When CeNiGa (space group P-62m) is calculated with r2SCAN, the interband imaginary permittivity ε″ at 3 eV is 21 and the interband imaginary permittivity ε″ at 5 eV is 9.6.